First-principles data

1. trigonal V4Te7Se (space group #156): r²SCAN+D3(BJ) volume of the conventional unit cell 298.5 Å³, number of formula units Z 1
2. Ca2ZrSnO6 (space group I4/m): SevenNet-0 (machine-learned potential) volume of the conventional unit cell 266.0 Å³, number of atoms in the cell 20
3. rhombohedral Y3GaN4 (space group #166): AM05 volume of the conventional unit cell (hexagonal axes, 24 atoms) 313.0 Å³
4. MnNiP (space group P-62m): r2SCAN volume of the conventional unit cell (Z = 3) 106.0 Å³
5. hexagonal Ba5In5Bi (space group #187): r2SCAN volume of the conventional unit cell 402.6 Å³, number of formula units Z 1, volume per atom 36.60 Å³
6. tetragonal Sr3Hg2 (space group #127): r2SCAN volume of the conventional unit cell (Z = 2) 363.9 Å³
7. tetragonal GaB2N2P (space group #119): SCAN volume of the conventional unit cell 115.1 Å³, number of atoms in the cell 12
8. monoclinic SrZrC4 (space group #12): PBEsol volume of the conventional unit cell (12 atoms) 164.5 Å³